Formula & Symmetry & System & Theory & Result \\
\hline
Fe$_{3}$LaGe$_{2}$ & P6$_{3}$/mmc & nonmagnetic calculation & r²SCAN & DOS within ~0.4 eV of E$_{F}$ 1.377 states/eV per atom; energy difference E − E(FM start) 849.1 meV per Fe atom \\
defect chalcopyrite CdAl2Se4 & I-4 & at 600 K & r²SCAN+rVV10 & lattice thermal conductivity along the a axis 2.2 W/m·K; κ$_{ph}$ ∥ b 2.2 W/m·K; κ$_{ph}$ ∥ c 2.3 W/m·K \\
Ce$_{2}$I$_{3}$Cl$_{2}$ & C2/m & - & r²SCAN+U & formation energy from the elements -2.06 eV per atom \\
FeCo5Ni2 & I4/mmm & - & r²SCAN & local magnetic moment on Fe 2.90 μB; local magnetic moment on Ni 0.78 μB \\